Computed values

Cs2CaH2F2 in I4/mmm, #139 by HSE06 => calculated minimum direct energy gap 5.34 eV
Cs2TlBiBr6 in P21/c, #14 by HSE06 => calculated minimum direct energy gap 2.58 eV
calcium fluoride hydride in P4/nmm, #129 by HSE06 => calculated minimum direct energy gap 3.81 eV
MnWICl4 in C2 by r2SCAN+U => calculated minimum direct energy gap 3.69 eV
KSrSb in F-43m, #216 by HSE06 => calculated minimum direct energy gap 2.17 eV
Cs2TlGaF6 in R3 by HSE06 => calculated minimum direct energy gap 6.83 eV
MgSnP2 in Cc, #9 by r2SCANh => calculated minimum direct energy gap 2.24 eV, density 3.06 g cm⁻³, decomposition energy (negative if stable) 114 meV atom⁻¹
Ba2SnCl6 in P31m, #157 by HSE06 => calculated minimum direct energy gap 5.00 eV